Calculated properties

[r2SCAN with HSE06 band edges] Sc4C3 in I-43d, C vacancy, in the growth that favours it most (remark: further charges may be stable): energy of defect formation with the Fermi level at the gap centre = 1.36 eV
[r2SCAN with HSE06 band edges] PtSi3P2 in P1, N-on-P substitution, Wyckoff 1a (0.94, 0.56, 0.6), at the chemical potential limit that most favors the defect: energy of defect formation with the Fermi level at the gap centre = 1.55 eV
[r2SCAN with HSE06 band edges] majindeite (Mg2Mo3O8), Mg monovacancy, 2b site (1/3, 2/3, 0), under the growth conditions most favorable for the defect: energy of defect formation with the Fermi level at the gap centre = 2.25 eV
[r2SCAN with HSE06 band edges] AgAlS2 in P3m1, S vacancy, site 1c at 2/3 1/3 0.26, in the growth that favours it most (remark: further charges may be stable; The perfect crystal gains by a distortion that a defect or a carrier set off in another calculation, so it is probably unstable at 0 K, and these numbers are for the undistorted form): energy of defect formation with the Fermi level at the gap centre = 1.58 eV
[r2SCAN with HSE06 band edges] orthorhombic Sr2Si in Pnma, Si vacancy, in the growth that favours it most (remark: further charges may be stable): energy of defect formation with the Fermi level at the gap centre = 0.29 eV
[r2SCAN with HSE06 band edges] Bi4V2O11 in Cm, H interstitial defect, at the allowed chemical potentials that minimize its formation energy (remark: further charges may be stable; The perfect crystal gains by a distortion that a defect or a carrier set off in another calculation, so it is probably unstable at 0 K, and these numbers are for the undistorted form): energy of defect formation with the Fermi level at the gap centre = 0.22 eV
[r2SCAN with HSE06 band edges] Al2GeO5 in Pnnm, O vacancy, site 4g at 0.07 0.14 0, in the growth that favours it most (remark: further charges may be stable; The perfect crystal gains by a distortion that a defect or a carrier set off in another calculation, so it is probably unstable at 0 K, and these numbers are for the undistorted form): energy of defect formation with the Fermi level at the gap centre = 1.02 eV
[r2SCAN with HSE06 band edges] Tl2(IO3)3 in P-1, O vacancy, site 2i at 0.41 0.2 0.41, in equilibrium with the phases into which the crystal would decompose (remark: further charges may be stable; From another starting structure this defect rearranged the whole cell, so a lower form exists, its energies are upper limits, and its levels may be wrong): energy of defect formation with the Fermi level at the gap centre = 1.39 eV
[r2SCAN+rVV10 with HSE06 band edges] Cd2SnSiAs4 in I-4, antisite Sn on the Si sublattice, at the allowed chemical potentials that minimize its formation energy: energy of defect formation with the Fermi level at the gap centre = 0.14 eV
[r2SCAN+rVV10 with HSE06 band edges] Y2MgSe4 in Fd-3m, antisite Mg on the Y sublattice, at the allowed chemical potentials that minimize its formation energy (remark: further charges may be stable): energy of defect formation with the Fermi level at the gap centre = 0.67 eV
[r2SCAN with HSE06 band edges] half-Heusler TmPtSb, Te-on-Sb substitution, at the allowed chemical potentials that minimize its formation energy: energy of defect formation with the Fermi level at the gap centre = 0.83 eV
[r2SCAN with HSE06 band edges] PdB2O4 in I-42d, Er-on-Pd substitution, Wyckoff 4a (0, 0, 0), at the chemical potential limit that most favors the defect (remark: further charges may be stable): energy of defect formation with the Fermi level at the gap centre = 1.30 eV
[r2SCAN+rVV10 with HSE06 band edges] zinc-blende gallium(III) antimonide in F-43m, Zn-on-Ga substitution, at the allowed chemical potentials that minimize its formation energy: energy of defect formation with the Fermi level at the gap centre = -0.20 eV
[r2SCAN with HSE06 band edges] cubic scandium(III) fluoride, Zr-on-Sc substitution, at the allowed chemical potentials that minimize its formation energy: energy of defect formation with the Fermi level at the gap centre = -2.38 eV
[r2SCAN with HSE06 band edges] In(NO3)3 (indium trinitrate) in Cc, Sn-on-In substitution, in equilibrium with the host's decomposition products: energy of defect formation with the Fermi level at the gap centre = 2.43 eV
[r2SCAN with HSE06 band edges] CuGa3As2Se2 in P-4m2, interstitial H, in the growth that favours it most: energy of defect formation with the Fermi level at the gap centre = 1.73 eV
[r2SCAN with HSE06 band edges] wurtz-stannite Li2CdSiS4, S monovacancy, Wyckoff site 4b, x = 0.22, y = 0.83, z = 0.88, growth conditions minimizing the defect formation energy (remark: further charges may be stable): energy of defect formation with the Fermi level at the gap centre = 1.76 eV
[r2SCAN+rVV10 with HSE06 band edges] InAlSb2 in I-42d, Fe on In's site, in the growth that favours it most: energy of defect formation with the Fermi level at the gap centre = 1.28 eV
[r2SCAN with HSE06 band edges] Ga7BN8 in Cm, Cr-on-Ga substitution, Wyckoff site 4b, x = 0.34, y = 0.24, z = 0.17, growth conditions minimizing the defect formation energy: energy of defect formation with the Fermi level at the gap centre = 1.12 eV
[r2SCAN with HSE06 band edges] Li2Pt(IO3)6 in P3, C-on-O substitution, Wyckoff position 3d (0.53, 0.39, 0.32), chemical potentials set by the host's decomposition products: energy of defect formation with the Fermi level at the gap centre = 6.61 eV
[r2SCAN with HSE06 band edges] 4H-carborundum, Fe-on-Si substitution, 2b site (1/3, 2/3, 0.25), under the growth conditions most favorable for the defect: energy of defect formation with the Fermi level at the gap centre = 3.16 eV
[r2SCAN with HSE06 band edges] MgTeO4 in P2/c, C-on-O substitution, 4g, (x, y, z) = (0.28, 0.4, 0.07), μi fixed by the compound's decomposition phases: energy of defect formation with the Fermi level at the gap centre = 6.44 eV
[r2SCAN with HSE06 band edges] CuInZrSe3 in Cmcm, Mg-on-Cu substitution, at the allowed chemical potentials that minimize its formation energy: energy of defect formation with the Fermi level at the gap centre = 0.53 eV
[r2SCAN with HSE06 band edges] AgZn3GaS5 in P1, Ag monovacancy, Wyckoff 1a (0.5, 0.13, 0.4), at the chemical potential limit that most favors the defect (remark: further charges may be stable): energy of defect formation with the Fermi level at the gap centre = 0.13 eV
[r2SCAN with HSE06 band edges] Mg5Se4S in Immm, Se on S's site, in the growth that favours it most: energy of defect formation with the Fermi level at the gap centre = -0.06 eV
[r2SCAN with HSE06 band edges] ZnTaO3F in P-1, antisite Ta on the Zn sublattice, at the allowed chemical potentials that minimize its formation energy (remark: further charges may be stable): energy of defect formation with the Fermi level at the gap centre = -0.76 eV
[r2SCAN with HSE06 band edges] half-Heusler niobium iron antimonide, Fe monovacancy, at the allowed chemical potentials that minimize its formation energy (remark: further charges may be stable): energy of defect formation with the Fermi level at the gap centre = 1.34 eV
[r2SCAN with HSE06 band edges] CuAl3As2Se2 in P-4m2, H interstitial defect, at the allowed chemical potentials that minimize its formation energy: energy of defect formation with the Fermi level at the gap centre = 1.81 eV
[r2SCAN with HSE06 band edges] CaP4O11 in Cmce, Cl-on-O substitution, 8f site at (0, 0.13, 0.4), most favorable growth conditions for the defect: energy of defect formation with the Fermi level at the gap centre = 1.46 eV
[r2SCAN with HSE06 band edges] Bi2GeO5 in Cmc21, F-on-O substitution, Wyckoff site 8b, x = 0.1, y = 0.17, z = 0.41, growth conditions minimizing the defect formation energy: energy of defect formation with the Fermi level at the gap centre = 0.36 eV
[r2SCAN with HSE06 band edges] SrCa5S6 in C2/m, F-on-S substitution, 8j site at (0.24, 0.33, 0.75), most favorable growth conditions for the defect: energy of defect formation with the Fermi level at the gap centre = -0.47 eV
[r2SCAN with HSE06 band edges] La2O2Se (lanthanum oxyselenide) in P-3m1, Se monovacancy, at the allowed chemical potentials that minimize its formation energy: energy of defect formation with the Fermi level at the gap centre = -0.87 eV